Simulation summary

With r2SCAN, we obtain for YbMgAg [Pnma] a unit cell volume of 286.2 Å³ and a number of atoms in the cell of 12. Calculations on Mn7O12 [P-1] with r2SCAN yield a unit cell volume (Z = 1) of 201.4 Å³. With PET-OMat-S (machine-learned potential), we obtain for ZrHfCN [P4/mmm] a unit cell volume of 49.37 Å³ and a number of atoms in the cell of 4. Calculations on CuPN2 [I-42d] with r2SCAN yield a volume of the unit cell of 153.1 Å³ and a number of formula units Z of 4.